Computed values

According to PBEsol, HfRh4In2Si (P4/mmm) has a unit cell volume (8 atoms) of 123.4 Å³.

At the PBEsol level, BeCdSi2As4 (I-4) shows a unit cell volume (16 atoms) of 339.4 Å³.

According to r2SCAN+rVV10, VCrTe4 (P2/m) has a unit cell volume of 153.2 Å³ and a number of formula units Z of 1.

According to r2SCAN, Al12ZrMg12Ca4 (I-43m) has a cell volume (58 atoms) of 1195 Å³ and a volume per atom of 20.61 Å³.

According to r2SCAN, neptunium diarsenide (P4/nmm) has a unit-cell volume (6 atoms) of 131.4 Å³.

At the r2SCAN level, Mg2ZnCd3O6 (Cm) shows a volume of the conventional unit cell (Z = 2) of 334.3 Å³.

At the r2SCAN level, Ba2Au2Sn (Immm) shows a conventional cell volume (Z = 2) of 305.1 Å³.

According to r2SCAN, InGa3PNBi2 (Pmm2) has a cell volume V of 191.2 Å³ and a number of formula units Z of 1.

According to r2SCAN+rVV10, ordered Si0.5Ge0.125Sn0.375 (Cm) has a conventional cell volume of 406.9 Å³ and a number of atoms in the cell of 16.

At the rev-vdW-DF2 level, H2TeNF5 (P2_1) shows a unit cell volume of 219.3 Å³, a number of formula units Z of 2 and a volume per atom of 12.19 Å³.

According to optB88-vdW, B11 AgTi (P4/nmm) has a volume of the unit cell of 69.35 Å³ and a number of atoms in the cell of 4.

At the r2SCAN+rVV10 level, IrMgBr6 (C2/m) shows a unit-cell volume of 453.4 Å³, a number of atoms in the cell of 16 and a volume per atom of 28.34 Å³.